Calculated properties

Calculations on AlIn2P3 [Cm, #8] with r2SCAN yield a volume of the unit cell of 249.1 Å³ and a number of atoms in the cell of 12. With PET-OMAD-S (machine-learned potential), we obtain for Nb2RuZr2N5 [R3m, #160] a cell volume (hexagonal axes) of 322.1 Å³, a number of formula units Z of 3 and a volume per atom of 10.74 Å³. Calculations on LiGdCl4 [I41/a] with r2SCAN yield a cell volume V of 552.0 Å³, a number of formula units Z of 4 and a volume per atom of 23.00 Å³. Calculations on Zn2CuSr3 [Pnma, #62] with r2SCAN yield a cell volume (Z = 4) of 739.9 Å³. With SevenNet-0 (machine-learned potential), we obtain for Pt3Cu5 [P-6m2, #187] a cell volume (8 atoms) of 113.4 Å³. Calculations on GaFe2B2 [Cmmm, #65] with PBE yield a cell volume (Z = 2) of 94.06 Å³ and a volume per atom of 9.406 Å³. Calculations on Hf3S3Se2Te [R3, #146] with rVV10 yield a unit cell volume (hexagonal axes) of 685.4 Å³, a number of atoms in the cell of 27 and a volume per atom of 25.39 Å³. With r2SCAN, we obtain for CdMgO2 [P4/mmm, #123] a unit cell volume of 46.54 Å³ and a number of formula units Z of 1. Calculations on AgCaSi2 [Cmcm, #63] with r2SCAN yield a unit cell volume of 314.1 Å³ and a number of formula units Z of 4. Calculations on cubic perovskite BaNbO3 [Pm-3m] with r2SCAN yield a cell volume (5 atoms) of 68.95 Å³ and a volume per atom of 13.79 Å³. Calculations on HfRu4Si3 [Im-3m, #229] with r2SCAN yield a conventional cell volume (16 atoms) of 214.6 Å³ and a volume per atom of 13.41 Å³. Calculations on HfSrSe3 [Pnma, #62] with HSE06+D3 yield a conventional cell volume (Z = 4) of 486.8 Å³ and a volume per atom of 24.34 Å³. With vdW-DF3-opt2, we obtain for KNaCl2 [R-3m, #166] a conventional cell volume (hexagonal axes, 12 atoms) of 309.8 Å³ and a volume per atom of 25.82 Å³. With r2SCAN, we obtain for Ni15MgLa47N [Cm, #8] a unit cell volume (Z = 2) of 3872 Å³ and a volume per atom of 30.25 Å³. Calculations on Ru5Cu [P-62m] with HSE06 yield a cell volume V (Z = 1) of 77.93 Å³ and a volume per atom of 12.99 Å³. With HSE06, we obtain for Pb2PdLa [Cmcm, #63] a unit cell volume (Z = 4) of 433.5 Å³.